Calculated properties

laitakarite (Bi4Se3) (R-3m) by PBE+D3(BJ) → conventional cell volume (hexagonal axes) 625.8 Å³, number of formula units Z 3, volume per atom 29.80 Å³
In4GaScN6 (P3) by PBEsol → conventional cell volume 174.3 Å³, number of formula units Z 1
MgMnTe<sub>2</sub> (P-4m2, No. 115) by r²SCAN → conventional cell volume 130.6 Å³, number of formula units Z 1
Pb9Te2Se (C2/m) by HSE06 → conventional cell volume 778.2 Å³, number of formula units Z 2, volume per atom 32.42 Å³
Cd2AsI (R3m) by PBEsol → conventional cell volume (hexagonal axes) 391.8 Å³, number of formula units Z 3
α2-trititanium aluminide by PBEsol → conventional cell volume 128.7 Å³, number of formula units Z 2, volume per atom 16.09 Å³
Na<sub>4</sub>CdTl<sub>3</sub> (P-4m2, No. 115) by PET-OMAD-S (machine-learned potential) → unit cell volume (Z = 1) 200.8 Å³
Ba3In2O4S2 (I4/mmm) by r²SCAN → volume of the conventional unit cell (22 atoms) 442.9 Å³, volume per atom 20.13 Å³
YGe3 (Cmcm) by PBEsol → unit cell volume 320.3 Å³, number of formula units Z 4
MgZn<sub>5</sub>CdO<sub>7</sub> (Cm, No. 8) by MACE-MPA-0 (machine-learned potential) → unit cell volume 362.5 Å³, number of atoms in the cell 28
ScTaO<sub>2</sub>S<sub>2</sub> (R-3m, No. 166) by PBEsol → volume of the unit cell (hexagonal axes) 260.2 Å³, number of atoms in the cell 18, volume per atom 14.46 Å³
Zn<sub>8</sub>Ga<sub>15</sub>ZrO<sub>32</sub> (R-3m, No. 166) by PBEsol → unit cell volume (hexagonal axes, Z = 3) 1781 Å³